Computed values

compound; symmetry; case; method; result
MnSnSe₄; P2/m, #10; at 600 K; r²SCAN+rVV10; "cubic forces at classical thermal displacements percent of harmonic 29; four phonon percent of heat carrying phonons scattering 10; tunnelling percent of conductivity 2"
K₂AgIrH₆; P3̄m1, #164; -; TPSS; volume 15.7 Å³ per atom
orthorhombic CaBi₂Ta₂O₉; -; hole-type charge carriers; HSE06 with spin–orbit coupling; "highest power factor over relaxation time (300 K) 12 ×10¹⁰ W/(m K² s); highest power factor over relaxation time (600 K) 21 ×10¹⁰ W/(m K² s); highest power factor over relaxation time (900 K) 25 ×10¹⁰ W/(m K² s)"
Ni₂TaGa; P6₃/mmc, #194; -; r2SCAN meta-GGA; "field gradient Vzz (Ni) -0.45 ×10²¹ V/m²; field gradient's asymmetry (Ni) 0.00; quadrupole coupling size (Ni) 1.77 MHz; highest NQR line (Ni) 0.885 MHz; field gradient Vzz (Ta) -22.2 ×10²¹ V/m²; field gradient's asymmetry (Ta) 0.00"